Q: What does r2SCAN give for CuFLuSb (P4/nmm)?
A: The total magnetic moment is 0.00 μB/formula unit.

Task: estimate the r2SCAN result for Mg3RuO5 (Cmc21) (remark: the magnetic order is undecided).
Answer: total spin moment 2.00 μB per formula unit